First-principles data

| Formula | Symmetry | System | Functional | Remark | Result |
|---|---|---|---|---|---|
| cubic barium metastannate | Pm-3m, cubic | 300 K | r²SCAN | - | cubic forces at classical thermal displacements percent of harmonic 15; four phonon percent of heat carrying phonons scattering 12; tunnelling percent of conductivity 3 |
| cobalt phosphosulphide | Pmn2_1, orthorhombic | uniaxial strain ε = +2% along [100] | HSE | - | lowest optical phonon at the zone centre (negative if imaginary) 203.2 cm⁻¹ |
| K2HgPt(CN)6·2H2O | P2_1/c, monoclinic | - | r²SCAN+rVV10 | - | quadrupole coupling size (O) 8.99 MHz; highest NQR line (O) 2.45 MHz |
| Sr2RhCu3Ga4 | P-4m2, tetragonal | - | r²SCAN | - | shear modulus 29.4 GPa; Young's modulus 77.9 GPa; Poisson ratio 0.33; density 6.62 g/cm³; hydrostatic bulk modulus 74.1 GPa; universal anisotropy index 0.92 |
| BaNbTeO6 | P-31c | - | r²SCAN | metallic, and in good metals electrons carry most of the heat | bulk over shear modulus 2.80; longitudinal sound speed 4.93 km/s; transverse sound speed 2.42 km/s; mean sound speed 2.72 km/s; Debye temperature 321 K; minimum lattice thermal conductivity 0.85 W/(m K) |
| SrAuSn | P6_3/mmc, hexagonal | - | GGA-PBEsol | doubtful: it relaxed to a cell whose proportions differ from the given one's by over 8% | lowest optical phonon at the zone centre (negative if imaginary) 31.27 cm⁻¹ |
| V2CoOs | P4/mmm | - | r²SCAN | - | magnetic moment 0.0 μB per atom |
| LaAt3 | Cmcm, orthorhombic | - | r²SCAN+rVV10 shifted to the HSE06 gap | - | computed onset above band gap 0.59 eV; onset of direct absorption at 10 per μm 3.18 eV; direct absorption at 589 nm 0.00 per μm; efficiency of an ideal solar cell 0.5 μm thick by direct absorption 7.1 % |
| Ba3In2P4 | C2/c, monoclinic | In vacancy, in the growth limit that most favours this defect | r²SCAN+rVV10 with HSE06 band edges | further charges may be stable | formation energy with Fermi level in mid gap 1.93 eV |
| HfZr5 | Cmmm, orthorhombic | - | r²SCAN | - | interband ε2 (0.5 eV) 24; interband ε2 (0.75 eV) 31; interband ε2 (1 eV) 30; interband ε2 (1.25 eV) 28; interband ε2 (1.5 eV) 26; interband ε2 (2 eV) 17 |
| CuAl3As2Se2 | P-4m2 | - | r²SCAN | - | formation energy -0.7 eV per atom |
| PdGeSeS2 | C2/m | Al on Ge's site | r²SCAN+rVV10 with HSE06 band edges | - | transition level above valence band (0/-1) 0.14 eV; transition level below conduction band (0/-1) 1.91 eV |
| interface between HfSi and GaAs(110) | - | - | r²SCAN | - | interface energy 1.19 J/m² |
| tetragonal strontium titanium trioxide | - | substitutional N on the O site, on the 4a site, fractional coordinates 0, 0, 0.25 | r²SCAN with HSE06 band edges | By its imaginary polar vibration the perfect crystal would distort at 0 K, and these numbers are for the undistorted form | unpaired electrons (charge +3) 2; unpaired electrons (charge +2) 1; unpaired electrons (charge +1) 0.00; unpaired electrons (charge -1) 0.00 |
| YbGeTeO6 | P312, trigonal | - | r²SCAN | - | sizes of spin moments (with spin-orbit coupling, Yb) 0.20 μB |
| dithallium triselenide | C2/c, monoclinic | - | r²SCAN+rVV10 | - | energy above hull 36 meV/atom; cohesive energy 2.82 eV/atom; density 7.78 g/cm³; formation energy with spin-orbit coupling -0.209 eV/atom |
| BiRu2O6 | P-31m | (10-11) surface | r²SCAN | - | surface energy 0.8 J/m² |
| Ti2Ga | Cmcm, orthorhombic | substitutional Hf on the Ti site (next to 6 Ga and 6 Ti), dopant: Hf, 12.5% | r²SCAN | - | density of states within about 0.4 eV of the Fermi level 0.883 states/eV per atom |
| ScMg2Ga3 | P4/mmm | - | r²SCAN | - | wavelength (dip in reflectance) 470 nm; reflectance (dip in reflectance) 64 % |
| Au(001) on MgCO3(10−14) | - | - | r²SCAN+rVV10 with HSE06 band edges | - | electron barrier 3.30 eV |
| In3PO4 | P63 | - | r²SCAN | - | electrons per atom (filled shells, In 5s) 1.5; band centre from the valence band top (filled shells, In 5s) -3.29 eV; electrons per atom (filled shells, In 5p) 0.9; band centre from the valence band top (filled shells, In 5p) -4.07 eV; electrons per atom (filled shells, P 3p) 1.1; band centre from the valence band top (filled shells, P 3p) -7.78 eV |
| Ni2IrSe6 | C2/m | - | r²SCAN+rVV10 | - | interband ε2 (3 eV) 9.1; interband ε2 (5 eV) 4.5 |
| Ba4CuN3 | P-1, triclinic | - | r²SCAN | - | density 5.00 g/cm³; energy above competing phases 29 meV/atom; cohesive energy 3.85 eV/atom |
| TiSi2N4 | P-3m1 | - | r²SCAN | - | energy above competing phases 101 meV/atom |